DFT results

Co4CuFe3Mn4Ni4 (space group I4mm, #107) by DFT (PBE) -> unit-cell volume (32 atoms) 378.9 Å³
Al3PtRhRu (space group Amm2, #38) by BEEF-vdW -> unit-cell volume (Z = 2) 174.8 Å³
Ac2Na3NdTe6 (space group C2/m, #12) by r2SCAN+rVV10 -> unit cell volume 844.3 Å³, number of formula units Z 2
AlCdIn6Mg8 (space group I4/mmm, #139) by r2SCAN meta-GGA -> unit cell volume (Z = 2) 702.7 Å³